## trigonal LaYO3 (lanthanum yttriate) (P-3m1), under an applied pressure of 2.5 GPa
DFT (PBEsol) results
lowest optical phonon at the zone centre (negative if imaginary): 76.66 cm⁻¹
mean lattice thermal conductivity at 300 K: 4.158 W/(m K)
lattice thermal conductivity across the c axis at 300 K: 4.135 W/(m K)
lattice thermal conductivity along the c axis at 300 K: 4.206 W/(m K)
mean lattice thermal conductivity at 300 K with a single isotope of each element: 4.160 W/(m K)

## tetragonal FeCd3In8Sn4As16 (I-4m2)
r2SCAN+rVV10 results
net magnetic moment: 0.00 μB per atom

## rhombohedral Mg2Pb3S5 (R-3m), ε_[1-100] = +2%, uniaxial
DFT-LDA results
computed band gap: 0.24 eV

## tetragonal MgPtPd2 (P4/mmm), Cu(Pd) defect, on 1 of 16 sublattice sites
HSE06 hybrid DFT results
substitution energy: 0.11 eV

## CaEuZn2Ge2 (P-3m1)
r2SCAN meta-GGA results
site moments (Eu): 6.83 μB

## triclinic NaSb5O8 (P-1)
r2SCAN meta-GGA results
distance to the next valence band: 0.10 eV

## tetragonal SrTh13RuS13 (P4/mmm)
r2SCAN+rVV10 results
bulk modulus: 117 GPa

## Ca4Si2O7F2 (P21/c), Si vacancy, site 4e at 0.23 0.19 0.63
HSE06 hybrid DFT results
transition level below conduction band (+3/+2): 6.22 eV
transition level above valence band (+2/+1): 0.85 eV
transition level below conduction band (+2/+1): 5.60 eV
transition level above valence band (+1/0): 2.09 eV
transition level below conduction band (+1/0): 4.36 eV